| Crystal | Space group | Functional | Remark | Result |
|---|---|---|---|---|
| CuMg₆Zn | I4/mmm | DFT (r2SCAN) | - | quadrupole coupling size (Zn) 2.87 MHz; highest NQR line (Zn) 0.860 MHz |
| Ni₃S₂Se₂V | Cmm2 | DFT (r2SCAN) | - | formation energy -0.6 eV per atom |
| InAl2P3 | P3m1 | DFT (r2SCAN) | without LO-TO splitting | highest zone-center phonon frequency 445 cm⁻¹ |
| NiMnIn2O6 | P21/c | r²SCAN+U | - | shear modulus 87 GPa; Young's modulus 227 GPa |